| Crystal | Symmetry | System | Theory | Seebeck coefficient at 600 K and a hole concentration of 10¹⁹ cm⁻³ in the constant relaxation time approximation [μV/K] | Hole inertial (conductivity) effective mass at 600 K for p = 10¹⁹ cm⁻³ [mₑ] | N$_v$*K* (p-type, 10¹⁹ cm⁻³, 600 K) | p-type PF_max (600 K, τ = 10 fs) [μW/(cm K²)] | p-type PF_max (best axis, 600 K, τ = 10 fs) [μW/(cm K²)] | Ratio of the maximum p-type power factor along the best axis to the worst-axis power factor at the same carrier concentration and 600 K |
|---|---|---|---|---|---|---|---|---|---|
| PdSeS | P212121 | temperature: 600, bands: hse06, doping: 19 | Boltzmann transport at a constant relaxation time (r2SCAN's bands fitted to HSE06's, with spin-orbit coupling) | 391 | 0.68 | 1.9 | 17.6 | 36.5 | 5.0 |